Computed values

compound  space group  method  remark  result
K2SrCu3F12  R-3m  DFT (r2SCAN)  -  formation energy per atom -2.49 eV/atom
La3MnAlS7  P6_3, hexagonal  DFT (r2SCAN)  -  atomic volume 23.0 Å³/atom
BaLaCuSeS$_{2}$  Cmcm, orthorhombic  GW (G0W0 from r2SCAN)  -  quasiparticle weight at the valence band maximum 0.72; quasiparticle weight at the conduction band minimum 0.79
KCoSe2  R3m  HISS+SOC  doubtful  hole conductivity effective mass (directional harmonic mean) 0.491 m₀